Simulation summary

DFT-LDA run on AlB2-type VB2 in No. 191, under uniaxial strain of +3% in the [0001] direction finished: wavenumber of the lowest-lying optical phonon at the Brillouin zone centre (negative if imaginary) = 477.1 cm⁻¹
r²SCAN+rVV10 run on ordered Sn0.25Ge0.75S in No. 6, +2.4% (001) biaxial strain, out-of-plane dimension fixed finished: wavenumber of the lowest-lying optical phonon at the Brillouin zone centre (negative if imaginary) = 44.37 cm⁻¹
SevenNet-0 (machine-learned potential) run on Y5SbP4 in Immm, +4.5% shear strain between [010] and [001] finished: wavenumber of the lowest-lying optical phonon at the Brillouin zone centre (negative if imaginary) = 55.76 cm⁻¹
DFT (PBEsol) run on LaCuSnS3 in No. 11 finished: wavenumber of the lowest-lying optical phonon at the Brillouin zone centre (negative if imaginary) = 44.10 cm⁻¹, average high-frequency dielectric constant = 9.447, n∞ (orientational average) = 3.074
rigid-ion Morse (force field) run on Ca3Al2O6 in No. 139 finished: wavenumber of the lowest-lying optical phonon at the Brillouin zone centre (negative if imaginary) = 112.2 cm⁻¹
MACE-MPA-0+D3(BJ) (machine-learned potential) run on TiClI3 in No. 186 finished: wavenumber of the lowest-lying optical phonon at the Brillouin zone centre (negative if imaginary) = 26.27 cm⁻¹
DFT (r2SCAN) run on BaBiO2Cl in No. 107 finished: wavenumber of the lowest-lying optical phonon at the Brillouin zone centre (negative if imaginary) = 75.48 cm⁻¹, average high-frequency dielectric constant = 4.309, n∞ (orientational average) = 2.076, signed birefringence (nε − nω) = -0.226
DFT (PBEsol) run on MgCd3Zn3Te7 in No. 160 finished: wavenumber of the lowest-lying optical phonon at the Brillouin zone centre (negative if imaginary) = 17.48 cm⁻¹